Computed values

With HSE06, we obtain for SiC (Amm2) a unit cell volume of 174.7 Å³ and a number of atoms in the cell of 16.
Calculations on B1 potassium chloride with r²SCAN yield a volume of the unit cell of 248.9 Å³, a number of atoms in the cell of 8 and a volume per atom of 31.11 Å³.
Calculations on Sn3C (P3m1) with vdW-DF yield a volume of the unit cell (Z = 1) of 109.0 Å³ and a volume per atom of 27.25 Å³.
With PET-OMat-S (machine-learned potential), we obtain for Co2LiGe (P4/mmm, tetragonal) a unit cell volume (4 atoms) of 45.45 Å³.
With r2SCAN+rVV10, we obtain for C22H34Al2N2 (P-1, triclinic) a volume of the conventional unit cell of 548.4 Å³ and a number of formula units Z of 1.
Calculations on ScZr2C3 (C2/m) with r²SCAN yield a unit cell volume of 311.5 Å³, a number of formula units Z of 4 and a volume per atom of 12.98 Å³.
Calculations on AcTiO3 (Pnma) with r²SCAN yield a unit cell volume of 258.0 Å³ and a number of atoms in the cell of 20.
Calculations on Sc3NiPtCu3 (P-62c, hexagonal) with PET-OMat-S (machine-learned potential) yield a unit cell volume of 266.3 Å³ and a number of atoms in the cell of 16.
With r²SCAN, we obtain for LiTiPtAl (F-43m, cubic) a conventional cell volume of 228.1 Å³, a number of formula units Z of 4 and a volume per atom of 14.25 Å³.
With HSE06+D3, we obtain for SiS2F12 (R-3) a conventional cell volume (hexagonal axes, Z = 3) of 670.1 Å³ and a volume per atom of 14.89 Å³.
Calculations on thallium tantalum selenide (I-43m, cubic) with RPBE yield a volume of the unit cell (16 atoms) of 572.2 Å³ and a volume per atom of 35.76 Å³.
With MACE-MPA-0 (machine-learned potential), we obtain for Nb5Ge3 (I4/mcm, tetragonal) a volume of the conventional unit cell of 539.1 Å³ and a number of atoms in the cell of 32.
Calculations on Ga8Se5S3 (Pm) with PET-OMat-S+D3(BJ) (machine-learned potential) yield a unit cell volume of 375.8 Å³ and a number of atoms in the cell of 16.
Calculations on Cs3NpF6 (C2/m, monoclinic) with r2SCAN+U yield a conventional cell volume of 508.2 Å³ and a number of formula units Z of 2.
Calculations on ScPdAs (F-43m, cubic) with WC yield a unit cell volume (Z = 4) of 223.1 Å³ and a volume per atom of 18.59 Å³.
With r²SCAN, we obtain for CsKCrI4 (P42/mmc, tetragonal) a conventional cell volume (Z = 2) of 678.2 Å³.
With optPBE-vdW, we obtain for double perovskite strontium iron niobate (I4/m, tetragonal) (remark: not the ground state; doubtful) a cell volume V (20 atoms) of 248.0 Å³.
Calculations on ordered GaSb0.5As0.5 (Cm, monoclinic) with LDA yield a conventional cell volume of 398.9 Å³ and a number of atoms in the cell of 16.
Calculations on CuInGe2O6 (R3, rhombohedral) with r2SCAN+rVV10 yield a unit cell volume (hexagonal axes) of 299.6 Å³, a number of atoms in the cell of 30 and a volume per atom of 9.985 Å³.
With r²SCAN, we obtain for ZrPdPt4 (Cmcm, orthorhombic) a volume of the unit cell of 381.8 Å³, a number of atoms in the cell of 24 and a volume per atom of 15.91 Å³.
Calculations on rock-salt gallium nitride with WC yield a volume of the conventional unit cell of 75.62 Å³ and a number of atoms in the cell of 8.
Calculations on L21 MnNi2Ge with PBEsol yield a volume of the conventional unit cell of 187.0 Å³ and a number of atoms in the cell of 16.
Calculations on Pb3Sn (P-4m2) with r²SCAN yield a unit cell volume of 161.3 Å³, a number of atoms in the cell of 4 and a volume per atom of 40.32 Å³.
Calculations on nickel monocarbide (P-3m1, trigonal) with r2SCAN+rVV10 yield a unit cell volume (32 atoms) of 301.4 Å³ and a volume per atom of 9.420 Å³.